## Ca6NbO8 in Fm-3m
r²SCAN results
volume of the unit cell (Z = 4): 855.6 Å³
volume per atom: 14.26 Å³

## Sc2AlBi3 in P-6m2
PET-OMat-S (machine-learned potential) results
remark: doubtful: it relaxed to a cell whose proportions differ from the given one's by over 8%
volume of the unit cell (Z = 1): 169.6 Å³

## HgCd2Te3 in No. 31
r²SCAN+D3(BJ)-ATM results
volume of the unit cell (12 atoms): 417.9 Å³

## Bi3Sb2Te in No. 164
PET-MAD-S 1.6 (machine-learned potential) results
volume of the unit cell (Z = 1): 194.3 Å³

## BaFeO4 (barium ferrate) in No. 62
r²SCANh results
volume of the unit cell (Z = 4): 362.6 Å³

## TiZn2Cu4GeS8 in No. 6
GGA-PBEsol results
volume of the unit cell: 294.5 Å³
number of formula units Z: 1
volume per atom: 18.41 Å³

## Cd2SnPb2S5 in No. 160
GGA-PBEsol results
volume of the unit cell (hexagonal axes): 681.1 Å³
number of atoms in the cell: 30

## SnFr2Cl6 in No. 225
r²SCAN+rVV10 results
volume of the unit cell (Z = 4): 1137 Å³

## Ta5Hf3N8 in No. 38
TM results
volume of the unit cell (32 atoms): 348.3 Å³
volume per atom: 10.88 Å³

## WNbMo3 in R3m
MACE-MPA-0 (machine-learned potential) results
volume of the unit cell (hexagonal axes): 243.4 Å³
number of formula units Z: 3

## InGa2AlO6 in R-3
GGA-PBEsol results
volume of the unit cell (hexagonal axes, 30 atoms): 316.5 Å³

## Sc2Tl2As2O in No. 139
rev-vdW-DF2 results
volume of the unit cell: 315.8 Å³
number of formula units Z: 2